Calculated properties

We ran r2SCAN+rVV10 on C6H4CuN5 (P-1) and found that its electrons per atom (filled shells, H 1s) is 0.6 and its band centre from the valence band top (filled shells, H 1s) is -7.09 eV.
We ran r2SCAN+rVV10 on CaEuAsCl (R3m) and found that its volume is 27.1 Å³ per atom.
When NiTeO4 (P21/c) is calculated with r2SCAN+U, the net moment is 0.00 μB per atom.
We ran r2SCAN on Sr2TiO9As2 (Cc) and found that its volume is 13.1 Å³ per atom.
When SnIn2Se (R3m) is calculated with r2SCAN+rVV10, the density is 5.35 g/cm³, the energy above competing phases is 131 meV/atom, the cohesive energy is 3.07 eV/atom and the states at Fermi level is 0.25 per eV per atom.
When electrons in BiSiTe3 (P-31m) is calculated with r2SCAN + SOC (remark: The undoped crystal's own electrons and holes change the coefficient by 10 μV/K or more up to 10¹⁸ per cm³ at 600 K and up to 10¹⁹ at 900 K, and the second set's often at heavier doping and lower temperature too. Those values hang on the gap, and on giving electrons and holes the same relaxation time. r2SCAN usually makes a gap too narrow. HSE06 gives these bands a gap of 0.34 eV), the Seebeck coefficient at 900 K (doping 1e+18 per cm³) is -82 μV/K, the Seebeck coefficient at 900 K (doping 1e+19 per cm³) is -190 μV/K, the Seebeck coefficient at 900 K (doping 1e+20 per cm³) is -159 μV/K and the Seebeck coefficient at 900 K (doping 1e+21 per cm³) is -83 μV/K.
We ran HSE06 + SOC on holes in BaZrAs2O8 (C2/m) and found that its Seebeck coefficient at 600 K (doping 1e+18 per cm³) is 794 μV/K, its Seebeck coefficient at 600 K (doping 1e+19 per cm³) is 595 μV/K, its Seebeck coefficient at 600 K (doping 1e+20 per cm³) is 397 μV/K and its Seebeck coefficient at 600 K (doping 1e+21 per cm³) is 202 μV/K.
We ran PBEsol+DMFT on ZnPdCoCa2 (Imm2) (at the lattice parameters of Ca2IrPdZn) and found that its largest lasting moment of a d shell in the paramagnet is 0.518 μB, its largest instantaneous moment of a d shell is 1.340 μB and its mass enhancement of the quasiparticles is 1.676.
We ran r2SCAN on La8PtZn2 (C2/m) and found that its states at the Fermi level per eV per atom of its element (La 5d) is 0.99, its states at the Fermi level per eV per atom of its element (La 4f) is 0.12, its states at the Fermi level per eV per atom of its element (Pt 5d) is 0.22 and its states at the Fermi level per eV per atom of its element (Zn 3d) is 0.018.
When In9Rh4Zr11 (Cmmm) is calculated with r2SCAN, the electrons per atom (filled shells, Zr 4d) is 3.0, the band centre from the Fermi level (filled shells, Zr 4d) is -2.12 eV, the electrons per atom (filled shells, Rh 4d) is 8.3, the band centre from the Fermi level (filled shells, Rh 4d) is -3.20 eV, the electrons per atom (filled shells, In 5s) is 1.1 and the band centre from the Fermi level (filled shells, In 5s) is -6.30 eV.
When SnRhCuSe4 (Imma) is calculated with r2SCAN, the nearest neighbours (Cu–Se) is 2.42 Å, the nearest neighbours (Rh–Se) is 2.51 Å and the nearest neighbours (Sn–Se) is 2.67 Å.
When BiSb3Se4Te2 (Pm) is calculated with HISS, the calculated band gap is 0.93 eV.
When Nb4PdCo2Se12 (C2/m) is calculated with r2SCAN + SOC (remark: The undoped crystal's own electrons and holes change the coefficient by 10 μV/K or more up to 10²⁰ per cm³ at 300 K, up to 10²¹ at 600 K and up to 10²¹ at 900 K, and the second set's often at heavier doping and lower temperature too. Those values, of which some even have their sign reversed, hang on the overlap, and on giving electrons and holes the same relaxation time. r2SCAN can close a real gap), the undoped conductivity over relaxation time (best conducting, 600 K) is 59 ×10¹⁸ per Ω m s, the undoped conductivity over relaxation time (best conducting, 900 K) is 65 ×10¹⁸ per Ω m s, the undoped conductivity over relaxation time (second, 300 K) is 1.9 ×10¹⁸ per Ω m s, the undoped conductivity over relaxation time (second, 600 K) is 1.9 ×10¹⁸ per Ω m s and the undoped conductivity over relaxation time (second, 900 K) is 2.0 ×10¹⁸ per Ω m s.
When NiMnF6 (R-3) is calculated with PBEsol, the lowest optical phonon at the zone centre (negative if imaginary) is 127.5 cm⁻¹.
When RhSc3O (I4/mcm) is calculated with r2SCAN, the unscreened plasma energy of free electrons is 3.05 eV, the least unscreened plasma energy over polarisations is 2.97 eV, the lowest plasmon is 8.61 eV, the sunlight absorbed by an opaque piece is 52 %, the daylight through a 10 nm film is 34 % and the width of hyperbolic range is 0.00 eV.
When IrMgGd4 (F-43m) is calculated with r2SCAN, the net moment is 0.01 μB per atom.